## NV⁻ in 3C-SiC with side C at (+1.2, +2, −2)% strain
VASP (PBE) results
D: 1328 MHz
rhombic fine-structure parameter E: 548 MHz
isotropic part of the ¹³C hyperfine tensor at C1: 41.3 MHz